Task: estimate the r²SCAN result for CaCsF6Rh (space group Imma, orthorhombic).
Answer: average electron effective mass 1.90 m_0

Q: What does r²SCAN+U give for O20V5W3 (space group P1, triclinic)?
A: The average electron effective mass is 23.00 m_0.

Q: What does r²SCAN give for Ga4AlSb5 (space group I-4m2)?
A: The average electron effective mass is 0.04 m_0.

Task: estimate the r²SCAN+U result for CaF8Mg2V (space group Cmmm, orthorhombic).
Answer: average electron effective mass 0.56 m_0

Task: estimate the r²SCAN+rVV10 result for BaBe2Cl6 (space group C2/c, monoclinic).
Answer: average electron effective mass 2.00 m_0

Task: estimate the r²SCAN result for FeSnW (space group F-43m, cubic).
Answer: average electron effective mass 0.22 m_0

Task: estimate the rev-vdW-DF2 result for BiCuO2 (space group Pma2, orthorhombic) (remark: doubtful).
Answer: average electron effective mass 0.61 m_0

Q: What does LDA give for Cu2I6Te (space group R-3, rhombohedral) (remark: doubtful)?
A: The average electron effective mass is 0.48 m_0.

Q: What does HSE give for HgS2Zn (space group Pmn21, orthorhombic)?
A: The average electron effective mass is 0.15 m_0.

Q: What does r²SCAN+rVV10 give for NaLiAc2Te4 (space group P2/m)?
A: The average electron effective mass is 0.45 m_0.

Q: What does r²SCAN+rVV10 give for Ce3S8Tl4Y (space group R-3m, rhombohedral)?
A: The average electron effective mass is 5.60 m_0.

Q: What does r²SCAN give for BaH8La2 (space group Immm, orthorhombic)?
A: The average electron effective mass is 1.40 m_0.